First-principles data

With PBE, we obtain for WCrB4 [P-6m2, #187] a volume of the unit cell (12 atoms) of 102.8 Å³. Calculations on Bi2La4PTe [P2/m, #10] with r²SCAN+rVV10 yield a volume of the unit cell of 266.7 Å³ and a number of atoms in the cell of 8. Calculations on TiHfC2 [P63mc] with PBE yield a volume of the unit cell of 113.3 Å³, a number of formula units Z of 2 and a volume per atom of 14.16 Å³. Calculations on SiO2 [Ima2, #46] with PET-OMat-S (machine-learned potential) yield a volume of the unit cell (24 atoms) of 442.0 Å³. Calculations on Mn12Dy11C18 [I-43m, #217] with r²SCAN yield a volume of the unit cell of 1062 Å³, a number of formula units Z of 2 and a volume per atom of 12.95 Å³. With LAK, we obtain for InGaN2 [R-3m] a volume of the unit cell (hexagonal axes) of 270.5 Å³ and a number of formula units Z of 6. With r²SCAN, we obtain for NiIr2Si6 [I4/mmm, #139] a volume of the unit cell (18 atoms) of 261.4 Å³. Calculations on Al2Ga3N2As3 [Cm, #8] with SevenNet-0 (machine-learned potential) yield a volume of the unit cell of 359.2 Å³ and a number of formula units Z of 2. With PBE, we obtain for Al2AsSb [R3m, #160] a volume of the unit cell (hexagonal axes) of 321.9 Å³, a number of formula units Z of 3 and a volume per atom of 26.82 Å³. Calculations on Tl2CO3 [C2/m, #12] with r²SCAN+rVV10 yield a volume of the unit cell (24 atoms) of 410.6 Å³. With PET-OMat-S (machine-learned potential), we obtain for CV2 [P-3m1] a volume of the unit cell (Z = 1) of 32.70 Å³. Calculations on TaGaBa2O6 [Fm-3m, #225] with r²SCAN yield a volume of the unit cell (Z = 4) of 525.7 Å³. Calculations on NbNa2SbO6 [R-3, #148] with SevenNet-0 (machine-learned potential) yield a volume of the unit cell (hexagonal axes, 30 atoms) of 365.6 Å³. With r²SCAN+U, we obtain for tetragonal MoMgSr2O6 a volume of the unit cell (Z = 2) of 246.0 Å³. With r²SCAN+rVV10, we obtain for Pb6I7Br7 [C2/m, #12] a volume of the unit cell of 1426 Å³, a number of formula units Z of 2 and a volume per atom of 35.66 Å³. Calculations on HfLuRb2O3N [Pnma, #62] with r²SCAN+rVV10 yield a volume of the unit cell (Z = 4) of 501.4 Å³. Calculations on Ga3Rh4Y [R-3m, #166] with r²SCAN yield a volume of the unit cell (hexagonal axes) of 363.4 Å³ and a number of formula units Z of 3. With r²SCAN+rVV10, we obtain for GdLaPI2 [P3m1, #156] a volume of the unit cell (5 atoms) of 166.1 Å³. Calculations on Hf2Pd [Fm-3m, #225] with PBEsol yield a volume of the unit cell (Z = 4) of 259.6 Å³ and a volume per atom of 21.64 Å³. With rigid-ion Morse (force field), we obtain for MgSiO3 [Pnma, #62] a volume of the unit cell of 173.7 Å³ and a number of atoms in the cell of 20. With SCAN+rVV10, we obtain for BiSb3SeTe5 [Cm, #8] a volume of the unit cell (Z = 2) of 641.6 Å³. Calculations on PbS2 [Pnnm] with PBEsol yield a volume of the unit cell of 164.0 Å³ and a number of formula units Z of 2. Calculations on PbSn3O8 [Cmmm] with r²SCAN+rVV10 yield a volume of the unit cell of 298.8 Å³ and a number of atoms in the cell of 24. Calculations on OsTe2 [Pa-3] with B3LYP yield a volume of the unit cell of 277.8 Å³, a number of atoms in the cell of 12 and a volume per atom of 23.15 Å³. With r²SCAN, we obtain for fcc Zn a volume of the unit cell of 57.36 Å³ and a number of atoms in the cell of 4. With HSE06, we obtain for WNbLiO6 [R3, #146] a volume of the unit cell (hexagonal axes) of 318.1 Å³, a number of formula units Z of 3 and a volume per atom of 11.78 Å³. Calculations on CS2 [Pbcn, #60] with r²SCAN+rVV10 yield a volume of the unit cell of 310.2 Å³, a number of atoms in the cell of 12 and a volume per atom of 25.85 Å³. Calculations on NiRu [P-3m1, #164] with r²SCAN yield a volume of the unit cell of 48.87 Å³ and a number of formula units Z of 2. With LDA, we obtain for Cu2BeGeS4 [C2, #5] a volume of the unit cell (Z = 2) of 262.7 Å³. Calculations on LaOSe [I4/mmm, #139] with r²SCAN yield a volume of the unit cell (Z = 4) of 268.3 Å³ and a volume per atom of 22.36 Å³. With N12, we obtain for CsRbPdH2 [Cmcm] a volume of the unit cell of 510.5 Å³ and a number of atoms in the cell of 20. With HSE06, we obtain for cristobalite-type PNO [I212121, #24] a volume of the unit cell of 152.0 Å³ and a number of atoms in the cell of 12.